Computed values

DFT-r2SCAN gives hexagonal HfTaN₂ (P6₃/mmc) a volume of the unit cell (8 atoms) of 88.40 Å³.

r2SCAN+D4 predicts that monoclinic Ag₂Tl (Cm) has a volume of the unit cell (Z = 4) of 249.5 Å³ and a volume per atom of 20.79 Å³.

DFT (LDA) predicts that urea phase I (CH₄N₂O) has a volume of the unit cell (16 atoms) of 128.9 Å³ and a volume per atom of 8.057 Å³.

DFT-r2SCAN predicts that rhombohedral CsRhS₂ (R3̄m) has a volume of the unit cell (hexagonal axes, 12 atoms) of 269.4 Å³ and a volume per atom of 22.45 Å³.